Simulation summary

## triclinic Li$_2$PbPaBr$_8$ (No. 2)
r²SCAN+rVV10 results
field gradient Vzz (Li): 0.081 ×10²¹ V/m²
field gradient's asymmetry (Li): 0.57
quadrupole coupling size (Li): 0.079 MHz
highest NQR line (Li): 0.041 MHz
field gradient Vzz (Pb): -17.9 ×10²¹ V/m²
field gradient's asymmetry (Pb): 0.81

## orthorhombic NiPd$_{14}$Sb (No. 38)
DFT-r2SCAN results
quadrupole coupling size (Sb): 64.0 MHz
highest NQR line (Sb): 18.9 MHz

## orthorhombic Ba$_4$CaMg$_3$ (No. 47)
DFT-r2SCAN results
field gradient Vzz (Ca): 1.00 ×10²¹ V/m²
field gradient's asymmetry (Ca): 0.94
quadrupole coupling size (Ca): 0.982 MHz
highest NQR line (Ca): 0.191 MHz

## rhombohedral Mo$_{15}$Se$_{19}$ (No. 167)
DFT-r2SCAN results
plasma frequency: 0.66 eV
rms Fermi velocity: 0.99 ×10⁵ m/s
resistivity times mean free path: 123 ×10⁻¹⁶ Ω m²
lowest plasma frequency: 0.51 eV
highest plasma frequency: 0.73 eV
resistivity times mean free path along best axis: 107 ×10⁻¹⁶ Ω m²

## HgCd2Se3 (Cc)
r²SCAN+rVV10 results
mean on site force constant (Hg): 68 N/m
mean on site force constant (Cd): 88 N/m
mean on site force constant (Se): 115 N/m

## monoclinic Bi$_2$InCrO$_6$ (No. 14)
DFT-HSE06 results
electronic permittivity: 5.92
refractive index: 2.43
birefringence: 0.044
reflectance below the gap: 0.174
electronic polarisability: 18.8 Å³ per formula unit

## orthorhombic La$_2$STe$_2$ (010) (No. 36), 8.8 Å thick layer
DFT-HSE06 results
mean distance to the nearest neighbour: 2.890 Å
distance between the film's outermost nuclei: 7.042 Å
shortest distance between two atoms: 2.649 Å

## tetragonal MgZnPb$_2$As$_4$ (No. 82), uniaxial strain ε = +1.2% along [100]
DFT-PBEsol results
volume: 27.7 Å³/atom

## orthorhombic HfCoIn (No. 63)
r²SCAN + spin-orbit coupling results
orbital moments (spins along c, Co): 0.050 μB

## tetragonal CuInSnTe$_4$ (No. 82)
DFT-r2SCAN results
hole mass (harmonic mean over directions): 0.190 m_e

## triclinic Rb$_2$Au$_2$SnS$_4$ (No. 2)
r²SCAN+rVV10 results
calculated least direct gap: 2.27 eV
calculated band gap with spin-orbit coupling: 1.98 eV

## Sr2PdH4 (Pnma)
DFT-r2SCAN results
bulk modulus: 49 GPa

## orthorhombic zinc tin phosphide (No. 39)
DFT-PBEsol results
energy of formation: -0.16 eV/atom
experiment: ZnSnP2 (I-42d): formation enthalpy = -86.6 kJ/mol

## orthorhombic ScGeSe$_3$ (No. 36)
HSE06+D3 results
energy of formation: -1.04 eV/atom

## monoclinic C$_{24}$H$_{12}$Cl$_4$FeO$_{10}$S$_8$ (No. 12)
r²SCAN+rVV10 results
plasma frequency: 0.85 eV
rms Fermi velocity: 1.64 ×10⁵ m/s
resistivity times mean free path: 147 ×10⁻¹⁶ Ω m²
lowest plasma frequency: 0.03 eV
highest plasma frequency: 1.40 eV
resistivity times mean free path along best axis: 66.1 ×10⁻¹⁶ Ω m²

## K3ReH6 (Fm-3m)
r²SCAN shifted to the HSE06 gap results
direct absorption at 589 nm: 0.00 per μm
efficiency of an ideal solar cell 0.5 μm thick by direct absorption: 3.1 %

## Ca3Cu4Sn4 (C2/m)
DFT-r2SCAN results
wavelength (dip in reflectance): 400 nm
reflectance (dip in reflectance): 39 %

## PbBi2MgTi2O9 (P1)
DFT-HSE06 results
calculated least direct gap: 4.21 eV
calculated band gap with spin-orbit coupling: 3.18 eV
density: 7.18 g/cm³
energy above competing phases: 13 meV/atom

## amorphous Si$_{60}$C$_{40}$ (at.%, ρ = 2.644 g/cm³)
r²SCAN+rVV10 results
remark: a learned potential made the glass
harmonic heat capacity (100 K): 0.195 J/(g K)
harmonic heat capacity (150 K): 0.371 J/(g K)
harmonic heat capacity (200 K): 0.526 J/(g K)
harmonic heat capacity (250 K): 0.652 J/(g K)
harmonic heat capacity (300 K): 0.750 J/(g K)
harmonic heat capacity (400 K): 0.884 J/(g K)

## monoclinic silicon diselenide (No. 14), As$_{\mathrm{Si}}$ center, 4e (0.34, 0.15, 0.72), under optimal growth conditions for forming this defect
r²SCAN+rVV10 with HSE06 band edges results
formation energy with Fermi level at valence band top (charge +1): -0.23 eV
formation energy with Fermi level at valence band top (charge 0): 0.61 eV
formation energy with Fermi level at valence band top (charge -1): 2.29 eV

## triclinic Tl$_2$HgMnBr$_6$ (No. 2)
r²SCAN+U+rVV10 results
distance to the next valence band of its spin: 0.56 eV

## tetragonal Th$_2$TlH$_4$ (No. 140)
DFT-r2SCAN results
states at Fermi level with spin-orbit coupling: 0.19 per eV per atom

## La2PtSe (R-3m)
r²SCAN+rVV10 results
shear modulus: 26.0 GPa
Young's modulus: 69.5 GPa
Poisson ratio: 0.34
density: 8.12 g/cm³
hydrostatic bulk modulus: 71.3 GPa
universal anisotropy index: 0.36

## monoclinic La$_2$NI$_3$ (No. 12)
r²SCAN+rVV10 results
energy above hull: 55 meV/atom
cohesive energy: 4.74 eV/atom
density: 5.51 g/cm³
formation energy with spin-orbit coupling: -1.793 eV/atom